DFT results

compound	space group	method	result
Sc5Rh3S12	R-3, no. 148	r2SCAN	net magnetization 0.00 μ_B/atom
RbK7ZnSn	R3m, no. 160	r2SCAN	E_form -0.07 eV atom⁻¹